DFT results

According to OFR2, Cd3Se2Te (#156) has a unit-cell volume of 181.0 Å³ and a number of atoms in the cell of 6.